Computed values

When Mg5PdZn4 (P4/mmm) is calculated with DFT (r2SCAN), the unit cell volume is 170.1 Å³ and the number of formula units Z is 1. When As2B3GaN2 (Imm2) is calculated with r2SCAN+D3(BJ), the conventional cell volume is 248.1 Å³ and the number of formula units Z is 2. We ran DFT (r2SCAN) on CuHfTe2Ti5 (Amm2) and found that its volume of the conventional unit cell is 327.7 Å³ and its number of formula units Z is 2. We ran SevenNet-l3i5 (machine-learned potential) on CoIrRhV (Pmmm) and found that its unit-cell volume (4 atoms) is 52.43 Å³ and its volume per atom is 13.11 Å³. We ran EAM (force field) on ordered Mo0.25W0.75 (Fm-3m) and found that its conventional cell volume is 254.3 Å³, its number of atoms in the cell is 16 and its volume per atom is 15.89 Å³. When Nb2CO (R-3m) is calculated with DFT-PBEsol, the unit cell volume (hexagonal axes, Z = 3) is 134.6 Å³. When CdCu2SSnTe3 (Cm) is calculated with hybrid DFT (HSE06), the volume of the unit cell (Z = 2) is 448.2 Å³. We ran DFT (r2SCAN) on Ge2PPd6 (P-62m) and found that its unit cell volume (Z = 1) is 132.1 Å³ and its volume per atom is 14.68 Å³. We ran SCAN on rocksalt barium monotelluride and found that its unit cell volume (8 atoms) is 350.7 Å³. When ordered In0.6Ga0.4P (Imm2) is calculated with PET-MAD-S 1.6 (machine-learned potential), the unit cell volume is 468.0 Å³ and the number of atoms in the cell is 20. When Al2CN2Ti4V (R3m) is calculated with DFT (r2SCAN), the unit cell volume (hexagonal axes) is 365.4 Å³ and the number of formula units Z is 3. When CCrNZr (R3m) is calculated with PET-OMat-S (machine-learned potential) (remark: not the ground state), the cell volume V (hexagonal axes) is 129.3 Å³ and the number of atoms in the cell is 12. When KNaS (P63/mmc) is calculated with hybrid DFT (HSE06), the volume of the unit cell (6 atoms) is 155.5 Å³. We ran DFT (LDA) on V3W5 (Im-3m) and found that its unit cell volume (Z = 2) is 229.4 Å³. When O2Sc4Sn3Y2 (I4/mmm) is calculated with DFT (r2SCAN), the unit-cell volume is 464.6 Å³ and the number of atoms in the cell is 22. We ran vdW-DF-cx on CoFeNbSi (F-43m) and found that its conventional cell volume (Z = 4) is 198.2 Å³ and its volume per atom is 12.39 Å³. When Rb2STe (R3m) is calculated with r2SCAN+rVV10, the cell volume V (hexagonal axes) is 469.0 Å³ and the number of formula units Z is 3. When MgGe2 (R-3m) is calculated with PET-OMat-S (machine-learned potential), the volume of the unit cell (hexagonal axes, Z = 3) is 192.7 Å³. When kotulskite (palladium monotelluride) is calculated with DFT-PBEsol, the cell volume is 84.08 Å³, the number of formula units Z is 2 and the volume per atom is 21.02 Å³. We ran r2SCAN+D3(BJ) on Ca2O8Ti3 (C2/m) and found that its unit cell volume (26 atoms) is 316.2 Å³. When S8Sb3Tl3Zr (R-3m) is calculated with r2SCAN+rVV10, the volume of the conventional unit cell (hexagonal axes, 45 atoms) is 1184 Å³. When ordered Cs0.5Li0.5Sn (Fd-3m) is calculated with r2SCAN+rVV10, the unit cell volume is 2378 Å³ and the number of atoms in the cell is 64. We ran DFT (r2SCAN) on CuPdS2 (C2/m) and found that its cell volume is 281.6 Å³ and its number of formula units Z is 4. We ran r2SCAN+rVV10 on monoclinic AlGaO3 and found that its conventional cell volume is 199.0 Å³ and its number of atoms in the cell is 20.